Computed values

Q: What does PBEsol, quasi-harmonic to first order give for YAlSi (yttrium aluminum silicide) in No. 187?
A: The (1/a)(da/dT) at room temperature from PBEsol is 7.3 ×10⁻⁶ K⁻¹, the CTE along b at room temperature (PBEsol) is 7.3 ×10⁻⁶ K⁻¹ and the α_c (300 K, PBEsol) is 19.3 ×10⁻⁶ K⁻¹.